Simulation summary

Q: What does GGA-PBEsol give for WRuRhPt [Pmmm]?
A: The minimum optical phonon frequency ω_min at the Γ point (imaginary modes negative) is 69.24 cm^-1, the mean coefficient of linear thermal expansion at T = 300 K is 7.626 ×10⁻⁶ K⁻¹, the Gruneisen gamma at 300 K is 2.665, the Cp (300 K) is 99.00 J/(mol K) and the entropy at 298.15 K is 138.64 J/(mol K).

Task: estimate the r²SCAN result for Sc2NiPt3Si4 [P-4m2].
Answer: ΔE_hull 31 meV atom⁻¹, crystal binding energy relative to isolated atoms 5.82 eV per atom, N(E_F) 0.46 per eV per atom, unenhanced Sommerfeld coefficient γ 10.8 mJ/(mol K²), density 9.00 g/cm^3 and DFT+SOC formation energy -0.976 eV per atom

Q: What does PBEsol+DMFT give for FeZrPb [Ima2]?
A: The linear specific heat coefficient γ is 6.633 mJ/(mol K²).

Q: What does r²SCAN give for ScVO₄ [Cmcm]?
A: The Cv (T = 50 K) is 12.6 J/(mol K), the Cv (T = 100 K) is 42.0 J/(mol K), the Cv (T = 200 K) is 85.8 J/(mol K), the Cv (T = 298 K) is 108.6 J/(mol K), the Cv (T = 600 K) is 135.6 J/(mol K) and the Cv (T = 1000 K) is 144.0 J/(mol K).

Q: What does r²SCAN give for Ti₈NiPd₃ [P4/mmm]?
A: The ΔE_hull is 3 meV atom⁻¹, the crystal binding energy relative to isolated atoms is 4.94 eV per atom, the N(E_F) is 0.61 per eV per atom, the unenhanced Sommerfeld coefficient γ is 17.2 mJ/(mol K²) and the density is 6.76 g/cm^3.

Task: estimate the r2SCAN+rVV10 result for LaY₄Bi₅ [Immm].
Answer: ΔE_hull 12 meV atom⁻¹, crystal binding energy relative to isolated atoms 4.60 eV per atom, N(E_F) 0.11 per eV per atom, unenhanced Sommerfeld coefficient γ 2.6 mJ/(mol K²), density 7.94 g/cm^3 and DFT+SOC formation energy -1.145 eV per atom

Task: estimate the r2SCAN+U result for MgMnB₂O₅ [P1̄].
Answer: Cv (T = 50 K) 14.4 J/(mol K), Cv (T = 100 K) 51.3 J/(mol K), Cv (T = 200 K) 108.0 J/(mol K), Cv (T = 298 K) 140.4 J/(mol K), Cv (T = 600 K) 189.0 J/(mol K) and Cv (T = 1000 K) 208.8 J/(mol K)

Task: estimate the r2SCAN+U result for CuPt₂RhO₆ [Cmmm].
Answer: ΔE_hull 81 meV atom⁻¹, N(E_F) 0.36 per eV per atom, unenhanced Sommerfeld coefficient γ 8.6 mJ/(mol K²), density 9.76 g/cm^3 and DFT+SOC formation energy -0.768 eV per atom

Task: estimate the PBEsol+DMFT at 600 K with a fixed double counting result for Nb₇V [I4/mmm].
Answer: spectral weight on magnetic ions normalised to the total at the poorer edge of the DMFT energy gap, assigned 0 if there is no gap or a broad band sets it 0.00 % and electronic heat capacity coefficient by DMFT 34.88 mJ/(mol K²)

Task: estimate the r²SCAN result for Sc₃MnGa₂ [Cmmm].
Answer: ΔE_hull 66 meV atom⁻¹, crystal binding energy relative to isolated atoms 3.97 eV per atom, N(E_F) 0.72 per eV per atom, unenhanced Sommerfeld coefficient γ 10.26 mJ/(mol K²) and density 4.82 g/cm^3

Q: What does PBEsol+DMFT give for Co₂PdAl₃ (1 1 0) [P4/mmm] (4.0 Å slab)?
A: The linear specific heat coefficient γ is 34.578 mJ/(mol K²).

Task: estimate the r²SCAN result for ZrPdAg [I4mm].
Answer: ΔE_hull 0.0 meV atom⁻¹, crystal binding energy relative to isolated atoms 4.69 eV per atom, N(E_F) 0.42 per eV per atom, unenhanced Sommerfeld coefficient γ 2.97 mJ/(mol K²) and density 9.41 g/cm^3

Task: estimate the r²SCAN result for Y₂SiO₄(CO₃) [P1̄].
Answer: Cv (T = 50 K) 21 J/(mol K), Cv (T = 100 K) 70 J/(mol K), Cv (T = 200 K) 140 J/(mol K), Cv (T = 298 K) 179 J/(mol K), Cv (T = 600 K) 235 J/(mol K) and Cv (T = 1000 K) 257 J/(mol K)

Q: What does r²SCAN give for BaAu2ZnSn [I-4m2]?
A: The ΔE_hull is 44 meV atom⁻¹, the crystal binding energy relative to isolated atoms is 3.29 eV per atom, the N(E_F) is 0.42 per eV per atom, the unenhanced Sommerfeld coefficient γ is 4.95 mJ/(mol K²), the density is 9.63 g/cm^3 and the DFT+SOC formation energy is -0.582 eV per atom.

Q: What does r²SCAN give for ZrNi₆Zn₆ [Immm]?
A: The ΔE_hull is 52 meV atom⁻¹, the crystal binding energy relative to isolated atoms is 3.52 eV per atom, the N(E_F) is 0.48 per eV per atom, the unenhanced Sommerfeld coefficient γ is 14.8 mJ/(mol K²) and the density is 8.38 g/cm^3.

Task: estimate the PET-OMAD-S (machine-learned potential) result for MgNiSi [P4/nmm].
Answer: minimum optical phonon frequency ω_min at the Γ point (imaginary modes negative) 145.9 cm^-1, mean coefficient of linear thermal expansion at T = 300 K 16.33 ×10⁻⁶ K⁻¹, Gruneisen gamma at 300 K 1.724, Cp (300 K) 69.06 J/(mol K) and entropy at 298.15 K 80.52 J/(mol K)